## W in Fm-3m
DFT-PBEsol results
conventional cell volume: 63.86 Å³
number of atoms in the cell: 4
volume per atom: 15.96 Å³

## Ba3Tc2O7 in I4/mmm, no. 139
hybrid DFT (HSE06) results
conventional cell volume (24 atoms): 346.8 Å³

## NbAu2 in P6/mmm, no. 191
MS2 results
conventional cell volume (Z = 1): 50.43 Å³

## Hf5Bi4 in I4/m, no. 87
DFT-PBEsol results
conventional cell volume: 451.3 Å³
number of formula units Z: 2
volume per atom: 25.07 Å³

## KLi3U4O12 in Im-3, no. 204
r2SCAN+U results
conventional cell volume (40 atoms): 536.4 Å³
volume per atom: 13.41 Å³

## RbVF3 in Pm-3m, no. 221
r2SCAN+D3(BJ) results
conventional cell volume (5 atoms): 71.64 Å³

## K2TlBr3 in Immm, no. 71
DFT-PBEsol results
conventional cell volume: 420.8 Å³
number of formula units Z: 2

## MgCuGa5 in P4/mmm, no. 123
DFT (r2SCAN) results
conventional cell volume: 119.4 Å³
number of atoms in the cell: 7
volume per atom: 17.05 Å³

## rock-salt SnTe in Fm-3m
PET-OMat-S (machine-learned potential) results
conventional cell volume (8 atoms): 262.7 Å³

## Sr2Pa2O7 in Fd-3m
SCAN results
conventional cell volume (88 atoms): 1447 Å³
volume per atom: 16.44 Å³

## Li8TeO3 in Pm-3m, no. 221
DFT (r2SCAN) results
conventional cell volume: 138.8 Å³
number of atoms in the cell: 12

## ScAsS in P4/nmm, no. 129
hybrid DFT (HSE06) results
conventional cell volume (Z = 2): 107.9 Å³